Computed values

Calculations on RhPtAl2 (P4/mmm) with PBEsol yield a unit-cell volume of 54.93 Å³ and a number of formula units Z of 1.

Calculations on Sc2S2Te (No. 71) with LDA yield a unit cell volume (Z = 2) of 233.1 Å³ and a volume per atom of 23.31 Å³.

Calculations on Pd5HgSe (P4/mmm) with r2SCAN yield a unit cell volume (Z = 1) of 117.0 Å³.

Calculations on Pd5InP (No. 123) with PBEsol yield a unit cell volume (Z = 1) of 106.3 Å³.

Calculations on Pd2Cu2Ag3 (No. 8) with PBEsol yield a volume of the conventional unit cell (14 atoms) of 204.6 Å³.

Calculations on NbRu2 (No. 139) with r2SCAN yield a cell volume of 90.81 Å³ and a number of formula units Z of 2.

With r2SCAN+rVV10, we obtain for Sb3SCl7 (Cm) a cell volume V (Z = 2) of 665.7 Å³.

Calculations on FeCoPd (P3m1) with SevenNet-0 (machine-learned potential) (remark: doubtful: it relaxed to a cell whose proportions differ from the given one's by over 8%) yield a unit-cell volume of 38.00 Å³ and a number of formula units Z of 1.

With PBEsol, we obtain for triiron silicide (Fe3Si) (No. 221) a volume of the unit cell of 44.32 Å³, a number of atoms in the cell of 4 and a volume per atom of 11.08 Å³.

With PBEsol, we obtain for OsRuP4 (No. 10) a unit cell volume (Z = 1) of 86.69 Å³ and a volume per atom of 14.45 Å³.

Calculations on ZrNi2P2 (No. 164) with r2SCAN yield a unit cell volume of 71.45 Å³ and a number of formula units Z of 1.

With PBEsol, we obtain for ZrVPd2Si4 (Pmmm) a cell volume V of 113.8 Å³, a number of formula units Z of 1 and a volume per atom of 14.22 Å³.

With PBEsol, we obtain for AlB2-type vanadium diboride (No. 191) a unit cell volume (3 atoms) of 23.03 Å³.

Calculations on MgLi2SiTe4 (No. 121) with PET-OMat-S (machine-learned potential) yield a unit-cell volume (16 atoms) of 493.1 Å³.

Calculations on Ta7Re3Au (No. 107) with r2SCAN yield a unit cell volume (22 atoms) of 374.9 Å³.

With MACE-MPA-0 (machine-learned potential), we obtain for Mg4ZnO5 (No. 12) a unit cell volume of 194.8 Å³, a number of formula units Z of 2 and a volume per atom of 9.738 Å³.